Computed values

## Be8BCl3F16 (P6/m), (10-12) surface
r2SCAN meta-GGA results
surface energy σ: 0.33 J/m²

## Tl₂MnSiSe₄ (I4̄2m), (100) face, film thickness 4.0 Å
DFT (PBEsol) results
remark: not the ground state
surface energy σ: 0.24 J/m²

## SrMnNiGe₂ (I4̄m2), (100) face, film thickness 6.2 Å
DFT (PBEsol) results
surface energy σ: 1.31 J/m²

## Nd₂CuGa₃ (Imm2), (112) face
r2SCAN meta-GGA results
surface energy σ: 1.06 J/m²

## La2Ni4ZnSi3 (P-4m2), (103) surface, no spin
r2SCAN meta-GGA results
surface energy σ: 1.32 J/m²

## BaMg₂Al₂N₄ (P4/m), (130) face
r2SCAN meta-GGA results
surface energy σ: 1.30 J/m²

## Cu₂InBS₄ (I4̄2m), (001) face
r2SCAN meta-GGA results
surface energy σ: 0.54 J/m²

## Gd₂O₂Se (P3̄m1), (011̄1) face
r2SCAN meta-GGA results
surface energy σ: 0.68 J/m²

## Sr4Te3S (P2/c), (010) surface, ending in Sr2TeS over 2 Sr
r2SCAN+rVV10 results
surface energy σ: 0.81 J/m²

## Ca₃MgTe₄ (Cmmm), (010) face
r2SCAN+rVV10 results
surface energy σ: 0.44 J/m²

## AcRu2Ge2 (I4/mmm), (103) surface
DFT (PBEsol) results
surface energy σ: 1.51 J/m²

## SrMgPt2Si2 (P-3m1), (10-10) surface, 11.0 Å film
HSE06 hybrid DFT results
remark: doubtful: it includes the strain energy of another functional's geometry
surface energy σ: 1.49 J/m²

## MgSe2 (Pnnm), (010) surface, ending in Se over Mg
r2SCAN meta-GGA results
surface energy σ: 0.44 J/m²

## Ca₃Sc₄O₉ (C2/m), (111) face
DFT (PBEsol) results
surface energy σ: 1.39 J/m²

## TiBe₃ (R3̄m), (011̄5) face
r2SCAN+rVV10 results
surface energy σ: 2.90 J/m²

## Bi₂SnSb₂Se₄ (P3̄m1), (0001) face
r2SCAN+rVV10 results
surface energy σ: 0.19 J/m²

## Gd₈AgGa₇O₂₄ (P1̄), (011̄) face
r2SCAN meta-GGA results
surface energy σ: 1.32 J/m²

## MoNi5 (P-62m), (10-10) surface, 15.1 Å film
DFT-LDA results
remark: doubtful: it includes the strain energy of another functional's geometry
surface energy σ: 3.05 J/m²

## 2H-CdI₂, (011̄2) face
r2SCAN+rVV10 results
surface energy σ: 0.20 J/m²

## NiAu₄ (I4/m), (110) face, film thickness 4.5 Å
EAM (force field) results
surface energy σ: 1.24 J/m²

## SrTcO₃ (C2/m), (100) face, film thickness 12.2 Å
MACE-MPA-0+D3(BJ) (machine-learned potential) results
surface energy σ: 0.78 J/m²

## Sr₂GaTaO₆ (I4/m), (103) face
r2SCAN meta-GGA results
surface energy σ: 1.39 J/m²

## Ag3In (Fm-3m), (110) surface
r2SCAN meta-GGA results
surface energy σ: 0.83 J/m²

## SrCaCr2O8 (I-4m2), (100) surface, 11.1 Å film
r2SCAN+rVV10 results
surface energy σ: 0.45 J/m²

## fluorite-type RaF₂, (111) face
r2SCAN+rVV10 results
surface energy σ: 0.40 J/m²

## CaCu₂SiS₄ (I4̄2m), (001) face
r2SCAN meta-GGA results
surface energy σ: 0.34 J/m²

## SmRu2Si2 (I4/mmm), (103) surface
DFT-LDA results
surface energy σ: 2.05 J/m²

## Sc₂Pt₂In (P4/mbm), (110) face, terminated by half a layer of In, with Sc beneath
r2SCAN meta-GGA results
surface energy σ: 1.49 J/m²

## wurtzite LiBr (P6₃mc), (202̄1) face
r2SCAN meta-GGA results
surface energy σ: 0.28 J/m²

## stannite CuZn₂InS₄, (102) face
r2SCAN meta-GGA results
surface energy σ: 0.56 J/m²

## Sr₃Ag₄Ga₄ (Immm), (105) face
r2SCAN meta-GGA results
surface energy σ: 0.76 J/m²

## RbTlSe₃ (P2₁/c), (110) face
r2SCAN meta-GGA results
surface energy σ: 0.09 J/m²